Within Boltzmann equation in PET-MAD, on a structure that the potential relaxed and DFT didn't, Pt₂SnO₆ [Pm, monoclinic] (temperature: 300) is found to have an off-diagonal share of the lattice thermal conductivity at room temperature in an MLIP-based BTE calculation of 0.38 %, a 4-phonon scattering normalised by total scattering for heat-transporting modes at room temperature (phonon Boltzmann equation, MLFF) of 4.0 %, a thermal-conductivity-weighted median phonon mean free path at room temperature from the BTE with a machine-learning interatomic potential of 114.8 nm, a lattice thermal conductivity along the a axis at room temperature from the Boltzmann transport equation with a machine learning interatomic potential of 34.42 W/m-K, a κ_L along b at room temperature (BTE, MLIP) of 93.46 W/m-K and a lattice thermal conductivity along the c axis at room temperature (BTE, MLIP) of 11.18 W/m-K.
LaNiCu₂ [R3m, rhombohedral] was studied in r²SCAN, where its ε_1 at 633 nm equals -5.4 and its imaginary relative permittivity (2nk) at 633 nm equals 16.
Within r2SCAN+rVV10, CsLi₂I₂Cl [Cmcm, orthorhombic] is found to have an energy offset between the first and second valence bands of 0.00 eV.
Within PET-MAD-S 1.6 (machine-learned potential), W₅Mo [P4/mmm, tetragonal] (keeping the Nb₅Mo lattice) is found to have a softest optical mode frequency at q = 0 (negative if unstable) of 70.76 1/cm.